DFT results

GaAl4As5 [Cm] / PET-MAD-S 1.6+D3(BJ) (machine-learned potential) / cell volume 451.1 Å³ / number of formula units Z 2 / volume per atom 22.56 Å³
GaS (gallium(II) sulfide) [P6₃mc] / PBE+D3 / unit cell volume 355.0 Å³ / number of formula units Z 8
Cd₂Pb₄Se₅Te [P3̄m1] / r²SCAN+SOC / unit cell volume 335.5 Å³ / number of atoms in the cell 12
In₂STe [P4/mbm] / PBEsol / unit cell volume 440.6 Å³ / number of formula units Z 4